compound	space group	theory	remark	result
junction between Ge1−xSnx (x = 0.125) and Si1−xGex (x = 0.90625), (001) orientation, at the in-plane lattice constant of Ge	-	HSE06 with spin–orbit coupling	-	barrier height for electrons going from the first layer to the second layer 0.0803 eV; barrier height for holes going from the first layer to the second layer 0.313 eV; computed band gap Eg of the second layer 0.776 eV
LaNaTe2	R-3m, no. 166	LDA	doubtful: it includes the strain energy of another functional's geometry	formation energy per atom -1.34 eV atom⁻¹
Li5BS4	Pmmn, no. 59	HSE06	-	computed band gap 4.30 eV
CrBF6	P2/c, no. 13	r2SCAN+U	-	formation energy per atom -2.99 eV atom⁻¹